Within HSE06+SOC, p-type carriers in Mg3[BPO4(OH)3]2·6H2O in P-1 (remark: The holes are so heavy that they may hop rather than move in bands, which the calculation assumes) is found to have a highest power factor over relaxation time (300 K) of 4.0 ×10¹⁰ W/(m K² s), a highest power factor over relaxation time (600 K) of 3.8 ×10¹⁰ W/(m K² s) and a highest power factor over relaxation time (900 K) of 3.8 ×10¹⁰ W/(m K² s).

Within r2SCAN+SOC, p-type carriers in barium tin sulfide (Ba2SnS4) in P21/c is found to have a highest power factor over relaxation time (300 K) of 7.1 ×10¹⁰ W/(m K² s), a highest power factor over relaxation time (600 K) of 6.6 ×10¹⁰ W/(m K² s) and a highest power factor over relaxation time (900 K) of 5.8 ×10¹⁰ W/(m K² s).

Within HSE06+SOC, p-type carriers in intermetallic LiYGa4 in P-6m2 is found to have a highest power factor over relaxation time (300 K) of 2.4 ×10¹⁰ W/(m K² s), a highest power factor over relaxation time (600 K) of 8.7 ×10¹⁰ W/(m K² s) and a highest power factor over relaxation time (900 K) of 16 ×10¹⁰ W/(m K² s).

P-type carriers in Ca3BN3 in P4/mmm was studied in r2SCAN+SOC (remark: The undoped crystal's own electrons and holes change the coefficient by 10 μV/K or more up to 10¹⁸ per cm³ at 900 K, and the second set's often at heavier doping and lower temperature too. Those values hang on the gap, and on giving electrons and holes the same relaxation time. r2SCAN usually makes a gap too narrow. HSE06 gives these bands a gap of 1.32 eV), where its highest power factor over relaxation time (300 K) equals 14 ×10¹⁰ W/(m K² s), its highest power factor over relaxation time (600 K) equals 27 ×10¹⁰ W/(m K² s) and its highest power factor over relaxation time (900 K) equals 39 ×10¹⁰ W/(m K² s).

Within r2SCAN+SOC, holes in AlVO4 in P63mc is found to have a highest power factor over relaxation time (300 K) of 34 ×10¹⁰ W/(m K² s), a highest power factor over relaxation time (600 K) of 55 ×10¹⁰ W/(m K² s) and a highest power factor over relaxation time (900 K) of 66 ×10¹⁰ W/(m K² s).

Electrons in Y2GeTaN5 in Cmc21 was studied in HSE06+SOC, where its highest power factor over relaxation time (300 K) equals 3.7 ×10¹⁰ W/(m K² s), its highest power factor over relaxation time (600 K) equals 10 ×10¹⁰ W/(m K² s) and its highest power factor over relaxation time (900 K) equals 19 ×10¹⁰ W/(m K² s).

N-type conduction in BaSe2F10 in C2/c was studied in r2SCAN+SOC, where its highest power factor over relaxation time (300 K) equals 9.1 ×10¹⁰ W/(m K² s), its highest power factor over relaxation time (600 K) equals 13 ×10¹⁰ W/(m K² s) and its highest power factor over relaxation time (900 K) equals 14 ×10¹⁰ W/(m K² s).

P-type carriers in marcasite-type RuTe2 in Pnnm was studied in HSE06+SOC, where its highest power factor over relaxation time (300 K) equals 4.8 ×10¹⁰ W/(m K² s), its highest power factor over relaxation time (600 K) equals 13 ×10¹⁰ W/(m K² s) and its highest power factor over relaxation time (900 K) equals 23 ×10¹⁰ W/(m K² s).